Calculated properties

With r²SCAN, we obtain for OP<sub>2</sub>Zr<sub>6</sub> (space group No. 12) a shear modulus of 73.8 GPa, a Young's modulus of 190 GPa, a Poisson ratio of 0.28, a density of 6.49 g/cm³, a hydrostatic bulk modulus of 146 GPa and a universal anisotropy index of 0.50.

Calculations on Li<sub>3</sub>S<sub>4</sub>V (space group No. 121) with r²SCAN yield a shear modulus of 12 GPa and a Young's modulus of 32 GPa.

With r²SCAN, we obtain for Al<sub>3</sub>HfZr<sub>12</sub> (space group No. 123) a shear modulus of 48.9 GPa, a Young's modulus of 126 GPa, a Poisson ratio of 0.29, a density of 6.51 g/cm³, a hydrostatic bulk modulus of 97.5 GPa and a universal anisotropy index of 0.98.

Calculations on Ta2MoFe6 (space group P63mc) with r²SCAN yield a shear modulus of 111 GPa and a Young's modulus of 278 GPa.